DFT results

Cd2InLiSe4 (I-42m) by PBEsol => cell volume V 433.0 Å³, number of formula units Z 2
Hg3STe2 (Imm2) by r2SCAN (remark: doubtful) => volume of the conventional unit cell 386.4 Å³, number of atoms in the cell 12, volume per atom 32.20 Å³
Mo2N3Sc (P-1) by r2SCAN => unit cell volume (24 atoms) 250.6 Å³
ordered ZnS0.5Se0.5 (P3m1) by PBEsol => volume of the unit cell 332.8 Å³, number of atoms in the cell 16
BeAl2SiN4 (I-42m) by PBEsol => conventional cell volume (Z = 2) 150.8 Å³
SrPdSn4 (Cmcm) by r2SCAN => unit cell volume (Z = 4) 623.1 Å³
PSc4Se3 (Pm-3m) by WC => unit cell volume (Z = 1) 153.9 Å³
YAlTeO6 (P-31c) by r2SCAN => unit-cell volume 213.5 Å³, number of atoms in the cell 18
Na2SeO4 (I-42m) by r2SCAN => cell volume V (Z = 2) 243.3 Å³
GaAl2N3 (C222) by r2SCAN => unit cell volume (Z = 4) 257.7 Å³, volume per atom 10.74 Å³
NNaSe3 (R-3c) by PBEsol => conventional cell volume (hexagonal axes) 773.3 Å³, number of formula units Z 6, volume per atom 25.78 Å³
N3NbV2 (P-62m) by PET-OMat-S (machine-learned potential) => volume of the unit cell (12 atoms) 123.1 Å³